* GaLuN$_{2}$ (space group Pna2$_{1}$, No. 33): r2SCAN, harmonic top of the phonon spectrum by r2SCAN 704 cm⁻¹, lowest phonon among the waves that double the cell (negative if imaginary) by r2SCAN 42 cm⁻¹, ratio of the lowest phonon gap's upper edge to its lower (1 if there is no gap) by r2SCAN 1.49, harmonic heat capacity per volume at 298 K by r2SCAN 2.304 MJ/(m³·K)